{"formula": "ZrPbBr6", "sg": "C2/m", "xc": "r²SCAN+rVV10", "unit-cell volume [Å³]": 533.6, "number of formula units Z": 2, "volume per atom [Å³]": 33.35}